DFT results

| crystal | symmetry | functional | result |
|---|---|---|---|
| Be2Si3CN4 | Cmc21, no. 36 | hybrid DFT (HSE06) | cell volume 346.8 Å³; number of atoms in the cell 40 |
| InScY2N4 | Cm, no. 8 | DFT-PBEsol | cell volume 210.1 Å³; number of formula units Z 2 |
| Al5W2Ti | P4/mmm, no. 123 | EAM (force field) | cell volume (8 atoms) 136.3 Å³; volume per atom 17.04 Å³ |
| Gd3Cu4Ge4 | Immm | DFT (r2SCAN) | cell volume 392.5 Å³; number of formula units Z 2 |
| Ir2Si | Pnma, no. 62 | MACE-MPA-0 (machine-learned potential) | cell volume 163.3 Å³; number of atoms in the cell 12 |
| GaIn2P3 | Imm2, no. 44 | MACE-MPA-0 (machine-learned potential) | cell volume (12 atoms) 296.8 Å³; volume per atom 24.74 Å³ |
| Cu3O2 | R-3m | DFT (r2SCAN) | cell volume (hexagonal axes) 188.2 Å³; number of formula units Z 3 |
| Ca12Si3O20H4 | P-4, no. 81 | DFT (r2SCAN) | cell volume 473.5 Å³; number of formula units Z 1; volume per atom 12.14 Å³ |
| zinc polonide | F-43m, no. 216 | hybrid DFT (HSE06) | cell volume 256.8 Å³; number of atoms in the cell 8 |
| Ir4TiMg3 | P4/mmm, no. 123 | DFT (r2SCAN) | cell volume 117.0 Å³; number of atoms in the cell 8 |
| karrooite (magnesium dititanate) | Cmcm, no. 63 | DFT (r2SCAN) | cell volume (32 atoms) 362.2 Å³ |
| CdSiCTe | P3m1 | PET-OMat-S (machine-learned potential) | cell volume (Z = 1) 91.24 Å³; volume per atom 22.81 Å³ |